Simulation summary

At the r²SCAN level, Al4 Ca3 Ni4 (I-43m, no. 217) shows a Re ε_r at 633 nm wavelength of -3.2 and an imaginary part of the dielectric constant at a wavelength of 633 nm of 11.

According to r²SCAN, Hf2 In1 Ti1 (P4/mmm, no. 123) has a Re ε_r at 633 nm wavelength of 4.0 and an imaginary part of the dielectric constant at a wavelength of 633 nm of 20.

At the r²SCAN level, Cu4 Na3 S4 (Pbam, no. 55) shows a Re ε_r at 633 nm wavelength of 5.3 and an imaginary part of the dielectric constant at a wavelength of 633 nm of 0.56.

According to r²SCAN, Al2 Au3 Cu3 (Pmmm, no. 47) has a Re ε_r at 633 nm wavelength of -7.4 and an imaginary part of the dielectric constant at a wavelength of 633 nm of 8.9.